Simulation summary

TlFeO(CO3) (Pbcm) / r2SCAN+U / unit cell volume (28 atoms): 431.5 Å³
Ge$_{3}$O$_{9}$Sn$_{2}$Zr (P$\bar{3}$m1) / SevenNet-l3i5 (machine-learned potential) / unit cell volume (Z = 1): 211.6 Å³ / volume per atom: 14.11 Å³
LaN$_{2}$OTa (Pna2$_{1}$) / r2SCANh / unit cell volume (20 atoms): 265.0 Å³
anti-CdCl2-type Cs2O (R-3m) / SevenNet-l3i5+D3(BJ) (machine-learned potential) / unit cell volume (hexagonal axes, 9 atoms): 309.3 Å³ / volume per atom: 34.37 Å³
Bi$_{2}$O$_{5}$Zr (Cmc2$_{1}$) / DFT (PBEsol) / unit cell volume: 517.0 Å³ / number of formula units Z: 4
Ta$_{2}$TiW$_{4}$ (C2/m) / DFT (PBEsol) / unit cell volume (Z = 2): 226.7 Å³
F$_{3}$MgN$_{3}$Pd$_{3}$ (Pm) / PET-MAD-S 1.6 (machine-learned potential) / unit cell volume: 129.7 Å³ / number of formula units Z: 1
AgAl$_{2}$Cu (P6$_{3}$mc) / HSE06 hybrid DFT / unit cell volume (Z = 2): 124.4 Å³